Simulation summary

Formula  Space group  Theory  ⟨ωph⟩ (HSE06) [cm^-1]  E_ZPE from HSE06 phonons [meV/atom]  HSE06 frequency of the lowest cell-doubling zone-boundary mode (imaginary modes shown as negative) [cm^-1]  Phonon ω_max (HSE06) [cm^-1]
Zn2GeSiN4  P2_1, No. 4  harmonic phonons in HSE06 (as a correction to r2SCAN's)  462.7  86.1  103  961